At the LMBJ level, AsCaISr (R3m, rhombohedral) shows a calculated minimum direct band gap of 2.316 eV.